First-principles data

With r2SCAN shifted to the HSE06 gap, we obtain for Ba3Ga3N5 in C2/c a refractive index at long wavelengths of 2.39, an electronic permittivity of 5.70, a refractive index at 589 nm of 2.54, a birefringence at long wavelengths of 0.041, a birefringence at 589 nm of 0.043 and an onset of direct absorption at 1 per μm of 2.74 eV. With r2SCAN shifted to the HSE06 gap, we obtain for SrSc2S4 in Pnma a refractive index at long wavelengths of 2.49, an electronic permittivity of 6.22, a refractive index at 589 nm of 2.68, a birefringence at long wavelengths of 0.074, a birefringence at 589 nm of 0.104 and an onset of direct absorption at 1 per μm of 2.91 eV. With r2SCAN+rVV10 shifted to the HSE06 gap, we obtain for C11H17CoNO7S2 in C2/c a refractive index at long wavelengths of 1.67, an electronic permittivity of 2.79, a refractive index at 589 nm of 1.70, a birefringence at long wavelengths of 0.201, a birefringence at 589 nm of 0.234 and a Abbe number of 28. Calculations on Cs2CuNbS4 in Fddd with r2SCAN+rVV10 shifted to the HSE06 gap yield a refractive index at long wavelengths of 2.18, an electronic permittivity of 4.74, a refractive index at 589 nm of 2.32, a birefringence at long wavelengths of 0.224, a birefringence at 589 nm of 0.278 and a Abbe number of 9.7. Calculations on Cs3FeS3 in Cmce with r2SCAN+rVV10 shifted to the HSE06 gap yield a refractive index at long wavelengths of 2.02, an electronic permittivity of 4.08, a refractive index at 589 nm of 2.14, a birefringence at long wavelengths of 0.094, a birefringence at 589 nm of 0.134 and a Abbe number of 8.6. Calculations on cubic double perovskite Ba2ZnUO6 with r2SCAN shifted to the HSE06 gap with spin–orbit coupling yield a refractive index at long wavelengths of 2.04, an electronic permittivity of 4.18, a refractive index at 589 nm of 2.09, a Abbe number of 32, an onset of direct absorption at 1 per μm of 3.94 eV and a calculated onset above band gap of 0.64 eV. Calculations on Mg2Hg2RuO6 in C2/m with r2SCAN shifted to the HSE06 gap yield a refractive index at long wavelengths of 2.24, an electronic permittivity of 5.01, a refractive index at 589 nm of 2.39, a birefringence at long wavelengths of 0.398, a birefringence at 589 nm of 0.527 and an onset of direct absorption at 1 per μm of 2.67 eV. With r2SCAN shifted to the HSE06 gap, we obtain for Al3RhS6 in R-3 a refractive index at long wavelengths of 2.92, an electronic permittivity of 8.55, a refractive index at 589 nm of 3.43, a birefringence at long wavelengths of 0.307, a birefringence at 589 nm of 0.517 and an onset of direct absorption at 1 per μm of 2.20 eV.